compound & space group & case & method & remark & result \\
\hline
tetragonal Au1 Cr1 Cu1 Mn1 & I-4m2 & - & DFT-r2SCAN & - & imaginary dielectric function ε2 (interband only) at 0.5 eV 13; imaginary dielectric function ε2 (interband only) at 0.75 eV 8.6; imaginary dielectric function ε2 (interband only) at 1 eV 15; imaginary dielectric function ε2 (interband only) at 1.25 eV 22; imaginary dielectric function ε2 (interband only) at 1.5 eV 21; imaginary dielectric function ε2 (interband only) at 2 eV 19 \\
tetragonal Ge3 Ru4 V1(100) & I4/mmm & 8.4-Å-thick slab & DFT-r2SCAN & - & average nearest-neighbor distance ⟨dNN⟩ 2.486 angstrom; vertical distance between the film's topmost and bottommost nuclei 6.903 angstrom; minimum nearest-neighbour distance 2.434 angstrom \\
monoclinic Li3 Pa1 Se6 Sr2 & C2/m & - & r²SCAN+rVV10 & - & E_above_hull 21 meV atom⁻¹; cohesive energy per atom 4.43 eV per atom; ρ_calc 4.92 g/cm³; E_form (SOC) -1.785 eV per atom \\
monoclinic Mn1 Pd3 Sn1 & C2/c & - & DFT-r2SCAN & - & ρ_calc 10.2 g/cm³ \\
Ir (111)/ML ZrS2 contact & - & - & r²SCAN+rVV10 with HSE06 band edges & the sheet didn't stay whole; this method failed a lab check: a barrier's change between two contacts, against spectra & electron injection barrier 0.756 eV; hole injection barrier 1.23 eV \\
rhombohedral Co8 Hf1 Nb3 & R3m & - & DFT-r2SCAN & - & abs(m_spin) on Hf (SOC) 0.22 μ_B; net spin magnetisation including spin-orbit coupling 11.69 μB per formula unit \\
orthorhombic Fe2 Ga1 Ni5(110) & Fmmm & - & DFT-r2SCAN & - & γ_surf 1.95 J/m² \\
monoclinic Nb2 Ni1 & C2/m & - & DFT-r2SCAN & doubtful: the cells may differ in a second way, such as a distortion that only some of them made, so their differences needn't come from the stated change & highest Gamma-point phonon wavenumber of the calculated cell 259.9 cm^-1 \\
monoclinic I1 La1 N2 Th1 & P2_1/m & pressurized to 1 GPa & DFT-PBEsol & - & V/N 24.4 A^3/atom \\
orthorhombic Co1 Ir2 & Cmcm & - & DFT-r2SCAN & - & average Bader charge of Co 0.49 e; average Bader charge of Ir -0.25 e \\
monoclinic In2 S3 Sn2 & C2/c & - & r²SCAN+rVV10 & - & bare plasma frequency ωpl 0.56 eV; root mean square (RMS) electron velocity on the Fermi surface 3.51 ×10⁵ m/s; interconnect figure of merit ρλ 654 ×10⁻¹⁶ Ω m²; ωp,min 0.43 eV; maximum Drude plasma frequency 0.72 eV; ρλ along the most favorable axis 460 ×10⁻¹⁶ Ω m² \\
Cs2SnCl4 & I4/mmm & (116) surface & r²SCAN+rVV10 & perhaps lowered by a distortion & γ_surf 0.17 J/m² \\
amorphous TiZr & - & - & DFT-r2SCAN & a learned potential made the glass & isochoric specific heat capacity from harmonic phonons at 100 K 0.240 J g⁻¹ K⁻¹; isochoric specific heat capacity from harmonic phonons at 150 K 0.295 J g⁻¹ K⁻¹; isochoric specific heat capacity from harmonic phonons at 200 K 0.320 J g⁻¹ K⁻¹; isochoric specific heat capacity from harmonic phonons at 250 K 0.333 J g⁻¹ K⁻¹; isochoric specific heat capacity from harmonic phonons at room temperature 0.340 J g⁻¹ K⁻¹; isochoric specific heat capacity from harmonic phonons at 400 K 0.348 J g⁻¹ K⁻¹ \\
tetragonal Cu2 Pt9 W1 & P4/mmm & - & DFT-r2SCAN & - & minimum Pt–Cu interatomic distance 2.71 angstrom; first-neighbor distance r(Pt–Pt) 2.74 angstrom; minimum W–Pt interatomic distance 2.74 angstrom \\
cubic Mg1 N1 Zr3(221) & Pm-3m & - & DFT-r2SCAN & - & vacuum work function 3.68 eV \\
CoSi3P3 & P21 & (100) surface, ending in half a plane of Si over 2 P, Si and Si & DFT-r2SCAN & - & vacuum work function 5.03 eV \\
monoclinic Mn4 O8 Sn1 & C2/m & - & r²SCAN+U & - & log-log slope of magnetic moment versus volume 0.11; K 56.7 GPa \\
YC2 on AlN(10-10) & - & - & DFT-r2SCAN & - & interfacial energy γ 1.45 J/m² \\
Mn2CrSe3S & Cm & - & DFT-r2SCAN & - & elastic stiffness constant C46 -5.7 GPa \\
triclinic Ba1 F2 O7 Si2 Y2 & P-1 & chlorine incorporated on the oxygen sublattice (ClO), 2i site at (0.29, 0.55, 0.64) & DD-RSH-CAM & further charges may be stable & (+/-) level relative to the valence band maximum 6.54 eV; (+/-) level's depth below the conduction band minimum 2.50 eV \\
orthorhombic Au1 In4 Ir1 Y2 & Amm2 & - & DFT-r2SCAN & - & product of resistivity and electron mean free path along the least favourable axis 39.8 ×10⁻¹⁶ Ω m² \\
triclinic Cs1 O8 Pt1 S2 & P-1 & T = 300 K & DFT-r2SCAN & - & median vg of heat-carrying phonons along the κ_max direction 1.5 km s⁻¹ \\
NaAg2VS3Se & Cm & - & DFT-PBEsol & - & calculated energy band gap 0.62 eV \\
trigonal Br6 Mo1 Rb1 Tl1 & P-31c & - & r²SCAN+U+rVV10 & - & zz component of the Rb electric-field-gradient tensor in its principal axis system -1.17 ×10²¹ V/m²; EFG asymmetry parameter η at the Rb site 0.00; magnitude of CQ(Rb) 3.79 MHz; highest ν_NQR(Rb) 1.90 MHz; zz component of the Tl electric-field-gradient tensor in its principal axis system 6.54 ×10²¹ V/m²; EFG asymmetry parameter η at the Tl site 0.00 \\
monoclinic Cs8 Ni3 O8 & C2/m & - & r²SCAN+U+rVV10 & - & elastic stiffness constant C44 5.0 GPa; elastic stiffness constant C55 8.1 GPa; elastic stiffness constant C66 5.0 GPa; elastic stiffness constant C15 6.9 GPa; elastic stiffness constant C25 -1.4 GPa; elastic stiffness constant C35 2.0 GPa \\
tetragonal In2 Sc1 Ti1 & P4/mmm & - & DFT-r2SCAN & - & avg. Bader vol. (Sc) 12.7 Å3; avg. Bader vol. (Ti) 15.6 Å3; avg. Bader vol. (In) 27.5 Å3 \\
Hf2FePdSb2 & I-42d & - & DFT-r2SCAN & - & ab-plane hole mass 1.3 m0; mh* (∥ c) 4.4 m0 \\
Au5ZnGa & Cmcm & - & DFT-r2SCAN & - & L* 85; a* coordinate in CIELAB color space 1; CIELAB b* 4; C* 4 \\
orthorhombic Cu2 K1 Nb1 Se4 & Ama2 & tungsten incorporated on the niobium sublattice (WNb), optimal growth conditions for forming the defect & r²SCAN+rVV10 with HSE06 band edges & - & formation energy in the +1 charge state with the Fermi level at the valence band maximum -0.51 eV; formation energy in the 0 charge state with the Fermi level at the valence band maximum 0.85 eV; formation energy in the -1 charge state with the Fermi level at the valence band maximum 2.94 eV \\
rhombohedral Ge1 Mn1 Se3 & R-3 & T = 600 K & r²SCAN+rVV10 & metallic, and in good metals electrons carry most of the heat; the lattice part leaves out scattering by electrons, so may be too high & κ_lat 1.8 W/(m K); lattice contribution to thermal conductivity in the isotopically pure limit 1.8 W/(m K); lattice thermal conductivity κL for 100 nm grains 1.6 W/(m K); phonon thermal diffusivity Dph 1.0 mm²/s; isochoric volumetric heat capacity 1.79 MJ/(m³ K); heat-capacity-weighted relative anharmonic linewidth (% of phonon frequency) 4.8 \\
cubic F6 Ni1 Pd1 & Fm-3m & - & r²SCAN+U & - & zz component of the Ni electric-field-gradient tensor in its principal axis system 0.01 ×10²¹ V/m²; EFG asymmetry parameter η at the Ni site 0.00; magnitude of CQ(Ni) 0.041 MHz; highest ν_NQR(Ni) 0.020 MHz; zz component of the F electric-field-gradient tensor in its principal axis system 26.5 ×10²¹ V/m²; EFG asymmetry parameter η at the F site 0.00 \\
orthorhombic O8 Sr2 Ti3 & Cmm2 & - & DFT-HSE06 & - & εs 71.4 \\